Calculated properties

| compound | space group | theory | result |
|---|---|---|---|
| rhombohedral AgMnTe3 | R-3 | r2SCAN+rVV10 | E_hull 91 meV per atom; E_coh 3.01 eV/atom; N(E_F) 0.52 per eV per atom; bare electronic specific heat coefficient γ 6.15 mJ/(mol K²); volumetric mass density 6.90 g/cm³; heat of formation with spin-orbit effects included -0.182 eV/atom |
| tetragonal Sr2Au3InAl4 | P-4m2 | r²SCAN | E_hull 28 meV per atom; E_coh 3.68 eV/atom; N(E_F) 0.42 per eV per atom; bare electronic specific heat coefficient γ 9.9 mJ/(mol K²); volumetric mass density 7.51 g/cm³; heat of formation with spin-orbit effects included -0.644 eV/atom |
| cubic Y6Mg23C | Fm-3m | r²SCAN | E_hull 0.0 meV per atom; E_coh 2.51 eV/atom; N(E_F) 0.57 per eV per atom; bare electronic specific heat coefficient γ 40.5 mJ/(mol K²); volumetric mass density 2.57 g/cm³ |
| MoRh6Zn5 | Cmmm | r²SCAN | E_hull 0.0 meV per atom; E_coh 4.23 eV/atom; N(E_F) 0.35 per eV per atom; bare electronic specific heat coefficient γ 9.8 mJ/(mol K²); volumetric mass density 10.61 g/cm³ |
| tetragonal V5CrRu4 | P4/mmm | r²SCAN | E_hull 20 meV per atom; E_coh 5.49 eV/atom; N(E_F) 0.83 per eV per atom; bare electronic specific heat coefficient γ 19.6 mJ/(mol K²); volumetric mass density 8.92 g/cm³ |
| tetragonal MoCo2Pt | I-4m2 | r²SCAN | E_hull 116 meV per atom; E_coh 5.25 eV/atom; N(E_F) 0.52 per eV per atom; bare electronic specific heat coefficient γ 4.88 mJ/(mol K²); volumetric mass density 13.01 g/cm³; heat of formation with spin-orbit effects included -0.058 eV/atom |
| tetragonal RuIr6Zn | P4/mmm | r²SCAN | E_hull 35 meV per atom; E_coh 6.37 eV/atom; N(E_F) 0.73 per eV per atom; bare electronic specific heat coefficient γ 13.68 mJ/(mol K²); volumetric mass density 19.51 g/cm³; heat of formation with spin-orbit effects included -0.057 eV/atom |
| tetragonal La3MgGa2 | P4/mmm | r²SCAN | E_hull 71 meV per atom; E_coh 3.65 eV/atom; N(E_F) 0.63 per eV per atom; bare electronic specific heat coefficient γ 8.94 mJ/(mol K²); volumetric mass density 5.65 g/cm³ |
| triclinic Ag4Al5 | P-1 | r²SCAN | E_hull 38 meV per atom; E_coh 3.27 eV/atom; N(E_F) 0.30 per eV per atom; bare electronic specific heat coefficient γ 6.30 mJ/(mol K²); volumetric mass density 6.38 g/cm³ |
| tetragonal Pt2CrAl | P4/mmm | r²SCAN | E_hull 61 meV per atom; E_coh 5.34 eV/atom; N(E_F) 0.26 per eV per atom; bare electronic specific heat coefficient γ 2.48 mJ/(mol K²); volumetric mass density 13.32 g/cm³; heat of formation with spin-orbit effects included -0.713 eV/atom |
| hexagonal Mn4AuGaN2 | P-6m2 | r²SCAN | E_hull 73 meV per atom; E_coh 4.03 eV/atom; N(E_F) 0.43 per eV per atom; bare electronic specific heat coefficient γ 8.16 mJ/(mol K²); volumetric mass density 8.43 g/cm³; heat of formation with spin-orbit effects included -0.440 eV/atom |
| WFe2Ni6 | C2/m | r²SCAN | E_hull 155 meV per atom; E_coh 4.99 eV/atom; N(E_F) 0.90 per eV per atom; bare electronic specific heat coefficient γ 19.08 mJ/(mol K²); volumetric mass density 10.57 g/cm³; heat of formation with spin-orbit effects included 0.041 eV/atom |
| monoclinic LiAg2NpSe4 | P2/m | r²SCAN | E_hull 89 meV per atom; E_coh 3.59 eV/atom; N(E_F) 0.36 per eV per atom; bare electronic specific heat coefficient γ 6.72 mJ/(mol K²); volumetric mass density 7.15 g/cm³; heat of formation with spin-orbit effects included -0.863 eV/atom |
| monoclinic Sr2C2At | C2/c | r2SCAN+rVV10 | E_hull 0.0 meV per atom; N(E_F) 0.52 per eV per atom; bare electronic specific heat coefficient γ 6.10 mJ/(mol K²); volumetric mass density 5.14 g/cm³; heat of formation with spin-orbit effects included -0.592 eV/atom |
| tetragonal Pt12In3Sb | P4/mmm | r²SCAN | E_hull 12 meV per atom; E_coh 5.26 eV/atom; N(E_F) 0.55 per eV per atom; bare electronic specific heat coefficient γ 20.8 mJ/(mol K²); volumetric mass density 17.92 g/cm³; heat of formation with spin-orbit effects included -0.354 eV/atom |
| CoV3S6 | P6322 | r²SCAN | E_hull 47 meV per atom; E_coh 4.66 eV/atom; N(E_F) 0.44 per eV per atom; bare electronic specific heat coefficient γ 10.3 mJ/(mol K²); volumetric mass density 4.28 g/cm³ |
| hexagonal SrZn6Ga4 | P-6m2 | r²SCAN | E_hull 97 meV per atom; E_coh 2.15 eV/atom; N(E_F) 0.22 per eV per atom; bare electronic specific heat coefficient γ 5.7 mJ/(mol K²); volumetric mass density 6.50 g/cm³ |
| orthorhombic Ag3Bi | Pmmn | r²SCAN | E_hull 78 meV per atom; E_coh 2.64 eV/atom; N(E_F) 0.31 per eV per atom; bare electronic specific heat coefficient γ 2.88 mJ/(mol K²); volumetric mass density 10.71 g/cm³; heat of formation with spin-orbit effects included 0.096 eV/atom |
| monoclinic Mg6AgGa3 | P2_1/m | r²SCAN | E_hull 46 meV per atom; E_coh 2.29 eV/atom; N(E_F) 0.33 per eV per atom; bare electronic specific heat coefficient γ 7.7 mJ/(mol K²); volumetric mass density 4.03 g/cm³ |
| orthorhombic Zr5Ru6Sn | Immm | r²SCAN | E_hull 12 meV per atom; E_coh 6.48 eV/atom; N(E_F) 0.14 per eV per atom; bare electronic specific heat coefficient γ 4.0 mJ/(mol K²); volumetric mass density 9.54 g/cm³; heat of formation with spin-orbit effects included -0.685 eV/atom |
| orthorhombic Ag2AuTe3 | Immm | r²SCAN | E_hull 76 meV per atom; E_coh 2.68 eV/atom; N(E_F) 0.47 per eV per atom; bare electronic specific heat coefficient γ 6.72 mJ/(mol K²); volumetric mass density 8.97 g/cm³; heat of formation with spin-orbit effects included -0.023 eV/atom |
| Pd13Ge2 | P-1 | r²SCAN | E_hull 32 meV per atom; E_coh 4.29 eV/atom; N(E_F) 0.65 per eV per atom; bare electronic specific heat coefficient γ 23.1 mJ/(mol K²); volumetric mass density 11.33 g/cm³ |
| monoclinic CaMnCoAs2 | Cm | r²SCAN | E_hull 85 meV per atom; E_coh 3.83 eV/atom; N(E_F) 0.32 per eV per atom; bare electronic specific heat coefficient γ 3.80 mJ/(mol K²); volumetric mass density 5.02 g/cm³ |
| hexagonal V2SiC | P6_3/mmc | r²SCAN | E_hull 41 meV per atom; E_coh 5.99 eV/atom; N(E_F) 0.48 per eV per atom; bare electronic specific heat coefficient γ 4.56 mJ/(mol K²); volumetric mass density 5.27 g/cm³ |
| orthorhombic Y2Ru4IrB4 | Fmmm | r²SCAN | E_hull 13 meV per atom; E_coh 6.56 eV/atom; N(E_F) 0.53 per eV per atom; bare electronic specific heat coefficient γ 13.8 mJ/(mol K²); volumetric mass density 9.03 g/cm³; heat of formation with spin-orbit effects included -0.618 eV/atom |
| hexagonal LaPd6Si4 | P-6m2 | r²SCAN | E_hull 19 meV per atom; E_coh 5.08 eV/atom; N(E_F) 0.40 per eV per atom; bare electronic specific heat coefficient γ 10.3 mJ/(mol K²); volumetric mass density 8.52 g/cm³ |
| triclinic BaV10S16 | P-1 | r²SCAN | E_hull 4 meV per atom; E_coh 4.89 eV/atom; N(E_F) 0.18 per eV per atom; bare electronic specific heat coefficient γ 11.3 mJ/(mol K²); volumetric mass density 3.80 g/cm³ |
| Ca2SbAs2 | P4/mbm | r2SCAN+rVV10 | E_hull 104 meV per atom; E_coh 3.60 eV/atom; N(E_F) 0.27 per eV per atom; bare electronic specific heat coefficient γ 3.25 mJ/(mol K²); volumetric mass density 4.76 g/cm³; heat of formation with spin-orbit effects included -0.929 eV/atom |
| orthorhombic Zr4ON3 | Cmmm | r²SCAN | E_hull 78 meV per atom; E_coh 7.11 eV/atom; N(E_F) 0.34 per eV per atom; bare electronic specific heat coefficient γ 6.40 mJ/(mol K²); volumetric mass density 7.25 g/cm³ |
| quadruple perovskite BiMn7O12 | Cm | r²SCAN | E_hull 30 meV per atom; E_coh 4.91 eV/atom; N(E_F) 0.16 per eV per atom; bare electronic specific heat coefficient γ 7.4 mJ/(mol K²); volumetric mass density 6.30 g/cm³; heat of formation with spin-orbit effects included -1.940 eV/atom |
| monoclinic MgZr3Ti | C2/m | r²SCAN | E_hull 57 meV per atom; E_coh 4.65 eV/atom; N(E_F) 0.83 per eV per atom; bare electronic specific heat coefficient γ 9.85 mJ/(mol K²); volumetric mass density 5.25 g/cm³ |
| tetragonal Mg2Ga9Sn | P4/mmm | r²SCAN | E_hull 126 meV per atom; E_coh 2.64 eV/atom; N(E_F) 0.35 per eV per atom; bare electronic specific heat coefficient γ 9.8 mJ/(mol K²); volumetric mass density 5.87 g/cm³; heat of formation with spin-orbit effects included 0.048 eV/atom |